Calculated properties

1. ReSnS4 (P3m1, #156): rVV10 unit cell volume 125.7 Å³, number of atoms in the cell 6
2. AlAgTe2 (P-4m2, #115): DFT (LDA) unit cell volume 116.7 Å³, number of formula units Z 1
3. TiKPCl (R3m, #160): DFT (PBEsol) unit cell volume (hexagonal axes, 12 atoms) 260.8 Å³
4. arsenopyrite-type RuSbTe (P21/c): DFT (r2SCAN) unit cell volume 267.7 Å³, number of atoms in the cell 12
5. Hg2Zn2SSe2Te (Pmm2, #25): PET-OMAD-S (machine-learned potential) unit cell volume 206.4 Å³, number of formula units Z 1, volume per atom 25.80 Å³
6. Tl2SeCl4 (P4/mmm, #123): HSEsol unit cell volume 214.7 Å³, number of atoms in the cell 7, volume per atom 30.67 Å³
7. Pd2YCaAs2 (P-3m1, #164): optB88-vdW unit cell volume 126.6 Å³, number of formula units Z 1
8. alpha-Na2CO3: PET-OMAD-S+D3(BJ) (machine-learned potential) unit cell volume (12 atoms) 142.3 Å³